DFT results

According to MACE-MPA-0 (machine-learned potential), SrAl2Si2 [P-3m1] has a unit cell volume (Z = 1) of 112.8 Å³. At the DFT-r2SCAN level, CdZn2SSe2 [Cm] shows a unit cell volume of 283.3 Å³ and a number of formula units Z of 2. According to MS2, Cu2MgSiS4 [Pmn21] has a cell volume of 297.1 Å³, a number of formula units Z of 2 and a volume per atom of 18.57 Å³. According to DFT-PBE, NaSmCo6Sn4 [Imm2] has a cell volume V (Z = 2) of 427.2 Å³ and a volume per atom of 17.80 Å³. At the r2SCAN+D3(BJ)-ATM level, Mo2SSe3 [P3m1] shows a cell volume V (6 atoms) of 120.3 Å³ and a volume per atom of 20.06 Å³. At the SevenNet-l3i5 (machine-learned potential) level, Rh2CuAl [P4/mmm] shows a volume of the conventional unit cell of 53.43 Å³ and a number of atoms in the cell of 4. According to PET-MAD-S 1.6 (machine-learned potential), Ti4WRh3 [P4/mmm] has a unit cell volume of 120.6 Å³ and a number of atoms in the cell of 8. At the PET-OMat-S+D3(BJ) (machine-learned potential) level, vanadium(II) chloride [C2/m] (remark: doubtful: it relaxed to a cell whose proportions differ from the given one's by over 8%) shows a conventional cell volume of 125.0 Å³ and a number of atoms in the cell of 6.